Within DFT-r2SCAN, ordered W0.375Mo0.625 (space group Cmmm, No. 65) is found to have a states at the Fermi level per eV per atom of its element (W 5d) of 0.31 and a states at the Fermi level per eV per atom of its element (Mo 4d) of 0.46.
Dy2Ti3Si4 (space group P41212, No. 92) was studied in DFT-r2SCAN, where its states at the Fermi level per eV per atom of its element (Dy 5d) equals 0.60, its states at the Fermi level per eV per atom of its element (Ti 3d) equals 1.17 and its states at the Fermi level per eV per atom of its element (Si 3p) equals 0.11.
V2WAl (space group P4/mmm, No. 123) was studied in DFT-r2SCAN, where its states at the Fermi level per eV per atom of its element (V 3d) equals 1.09, its states at the Fermi level per eV per atom of its element (W 5d) equals 0.36 and its states at the Fermi level per eV per atom of its element (Al 3p) equals 0.083.
Within DFT-r2SCAN, Ca3Ag (space group Pnma) is found to have a states at the Fermi level per eV per atom of its element (Ca 3d) of 0.69 and a states at the Fermi level per eV per atom of its element (Ag 4d) of 0.027.